First-principles data

formula & space group & system & experimental value & theory & remark & result \\
\hline
Ce5Sm3N8 & R-3m & - & - & DFT (r2SCAN) & - & ΔH$_{f}$ -1.7 eV/atom \\
interface between Au(111) and HfO$_{2}$(−111) (baddeleyite structure) & - & - & Au on HfO2: Schottky barrier for electrons = 3.7 eV (film, internal photoemission) & r2SCAN+rVV10 with HSE06 band edges & - & n-type Schottky barrier height 2.43 eV \\
tetragonal PdLa$_{2}$BaO$_{5}$ & P4/mbm & $\mathrm{Mg_{La}}$, in the growth that favours it most & - & r2SCAN with HSE06 band edges & further charges may be stable & formation energy with the Fermi level at midgap 0.86 eV \\
Cs2AgF4 & Cmce & on the r2SCAN structure & Cs2AgF4 (phase not stated): optical gap = 2.2 eV (optical absorption) & r2SCAN0 & - & calculated E$_{g}$ 3.7 eV \\
rhombohedral Mo$_{2}$Nb$_{3}$Ta$_{2}$ & R-3m & - & - & DFT (r2SCAN) & - & resistivity at 300 K with current parallel to a 16 uOhm cm; c-axis resistivity at 300 K 17 uOhm cm \\
monoclinic Ir$_{7}$Cr$_{3}$ & C2/m & - & - & DFT (r2SCAN) & - & DOS(E$_{F}$) 0.64 per eV per atom \\
cubic InCuPtTi & F-43m & - & - & DFT-PBEsol & - & min. optical phonon freq. at Γ (imag. as negative) 96.67 cm⁻¹ \\
AgInF4 & P21/c & - & - & DFT (r2SCAN) & - & frequency of the strongest IR mode 503 cm⁻¹; I$_{IR}$ of the strongest band 217 km/mol; sum of infrared (IR) band intensities 1203 km/mol; highest polar LO phonon frequency 555 cm⁻¹ \\